Computed values

When I4/mmm Hf3Te2(001) on Pnnm Pd2B(010), fit 2 is calculated with r2SCAN+rVV10, the work of separation is 0.949 J/m², the shortest distance across is 2.68 Å and the contact potential is -0.495 eV. We ran r2SCAN+rVV10 on a B2 ThTe (100)/tetragonal RbN3 (001) stack (remark: this method failed a lab check: work of separation) and found that its work of separation is 2.36 J/m². When bilayer MgPTe3 is calculated with r2SCAN+rVV10 (remark: this method failed a lab check: work of separation), the work of separation is 0.253 J/m². When a cubic ScPt3 (110)/orthorhombic Bi2GeO5 (110) stack is calculated with r2SCAN+rVV10 (remark: this method failed a lab check: work of separation), the work of separation is 2.44 J/m². We ran r2SCAN+rVV10 on Fm-3m LaMg3(100) on P-4m2 AlInP2(100) [zincblende (110)] (remark: this method failed a lab check: work of separation) and found that its work of separation is 1.77 J/m². We ran r2SCAN+rVV10 on a rhombohedral Bi (01-12)/scheelite-type CaZnF4 (101) stack (remark: this method failed a lab check: work of separation) and found that its work of separation is 0.38 J/m². When Fm-3m Pt(111) on Pnma ThSe2(001), fit 2 is calculated with r2SCAN+rVV10 (remark: this method failed a lab check: work of separation), the work of separation is 2.14 J/m². We ran r2SCAN+rVV10 on a tetragonal ThOS (001)/tetragonal PrOI (001) stack and found that its work of separation is 0.53 J/m², its shortest distance across is 3.49 Å and its interface dipole is 0.72 eV. When a rhombohedral GeTe (11-20)/zircon-type ZrSiO4 (100) stack is calculated with r2SCAN+rVV10, the work of separation is 0.70 J/m², the shortest distance across is 2.03 Å and the interface dipole is 0.12 eV. When Pm-3m VTc(110) on Fm-3m TaN(100), fit 2 is calculated with r2SCAN+rVV10, the work of separation is 3.92 J/m², the shortest distance across is 2.31 Å and the contact potential is 1.68 eV. We ran r2SCAN+rVV10 on P4/nmm BaHfN2(001) on P-3m1 BaMg2Bi2(0001) and found that its work of separation is 1.22 J/m², its shortest distance across is 2.07 Å and its interface dipole is -3.00 eV. When a tetragonal Zr2Ni (110)/fcc Cu (111) stack, coincidence cell 2 is calculated with r2SCAN+rVV10, the work of separation is 3.70 J/m², the shortest distance across is 2.76 Å and the contact potential is -1.47 eV. We ran r2SCAN+rVV10 on P63/mmc LaSeF(10-12) on Fd-3m Ge(110), fit 2 and found that its work of separation is 1.03 J/m², its shortest distance across is 2.16 Å and its interface dipole is -1.25 eV. When a tetragonal Ga2AsP (100) [zincblende (110)]/cubic InSb (110) stack is calculated with r2SCAN+rVV10, the work of separation is 0.71 J/m², the shortest distance across is 2.57 Å and the interface dipole is 0.35 eV. When a cubic TaIr3 (100)/orthorhombic Ba2In2O5 (100) stack is calculated with r2SCAN+rVV10 (remark: this method failed a lab check: work of separation), the work of separation is 2.11 J/m². When Im-3m K(110) on F-43m AlSb(110) is calculated with r2SCAN+rVV10 (remark: this method failed a lab check: work of separation), the work of separation is 0.89 J/m². When the ZrSiTe bilayer is calculated with r2SCAN+rVV10 (remark: this method failed a lab check: work of separation), the work of separation is 0.456 J/m². We ran r2SCAN+rVV10 on P42/mnm IrO2(110) on Fm-3m LaMg3(111), fit 3 and found that its work of separation is 4.66 J/m², its shortest distance across is 1.96 Å and its contact potential is 3.64 eV. We ran r2SCAN+rVV10 on P-3m1 BaMg2As2(0001) on F-43m CdTe(111)B and found that its work of separation is 0.969 J/m², its shortest distance across is 2.77 Å and its interface dipole is -0.722 eV. When an orthorhombic KCuO2 (110)/hexagonal MoS2 (0001) stack is calculated with r2SCAN+rVV10, the work of separation is 0.289 J/m², the shortest distance across is 3.18 Å and the interface dipole is -0.871 eV. We ran r2SCAN+rVV10 on the Rh (001)/AlF3 (11−20) interface (remark: this method failed a lab check: a work of adhesion's change between two substrates) and found that its work of separation is 0.49 J/m², its work of adhesion (at most twice the metal's surface energy) is 0.49 J/m² and its contact angle is 147 degrees. When Ia-3 Gd2O3(110) on Fm-3m SnTe(110) is calculated with r2SCAN+rVV10, the work of separation is 0.84 J/m², the shortest distance across is 2.09 Å and the interface dipole is -1.99 eV. We ran r2SCAN+rVV10 on a tetragonal NbP (101)/tetragonal Zr3Te (100) stack and found that its work of separation is 3.52 J/m², its shortest distance across is 2.45 Å and its contact potential is 2.46 eV. When I4/mmm Ba2ZnN2(001) on Pnnm FeSe2(101) is calculated with r2SCAN+rVV10, the work of separation is 0.76 J/m², the shortest distance across is 3.39 Å and the interface dipole is -2.90 eV. When Pm-3m NiAl(110) on R-3m MgCN2(11-20) is calculated with r2SCAN+rVV10 (remark: this method failed a lab check: work of separation), the work of separation is 0.66 J/m². When a cubic CoSi2 (110)/chalcopyrite CaGeN2 (110) stack is calculated with r2SCAN+rVV10 (remark: this method failed a lab check: work of separation), the work of separation is 2.21 J/m². When P63/mmc BN(0001) on Pm-3m Ca3SnO(110) is calculated with r2SCAN+rVV10, the work of separation is 0.30 J/m², the shortest distance across is 2.80 Å and the interface dipole is -0.58 eV. We ran r2SCAN+rVV10 on the TiAl (101)/S-terminated Ti2SC (0001) interface and found that its work of separation is 2.90 J/m², its work of adhesion (at most twice the metal's surface energy) is 2.90 J/m², its contact angle is 65.3 degrees and its spacing is 1.90 Å. We ran r2SCAN+rVV10 on a tetragonal TaRu (101)/B1 KF (100) stack, coincidence cell 2 (remark: this method failed a lab check: work of separation) and found that its work of separation is 0.831 J/m². We ran r2SCAN+rVV10 on a tetragonal MnF2 (110)/rutile-type CoF2 (110) stack and found that its work of separation is 1.56 J/m², its shortest distance across is 2.00 Å and its interface dipole is -0.0174 eV. We ran r2SCAN+rVV10 on a trigonal Co2AlSi2 (0001)/cubic Na2S (111) stack (remark: this method failed a lab check: work of separation) and found that its work of separation is 0.398 J/m². When a D019 Ti3Al (10-10)/hexagonal Ti (10-10) stack is calculated with r2SCAN+rVV10, the work of separation is 4.81 J/m², the shortest distance across is 2.87 Å and the contact potential is -0.39 eV.